Be15Al4O21 (P31m); HSE06 hybrid DFT; unit-cell volume (Z = 1) 294.4 Å³
double perovskite Ba₂ErNbO₆; r²SCAN0; volume of the conventional unit cell (Z = 4) 587.2 Å³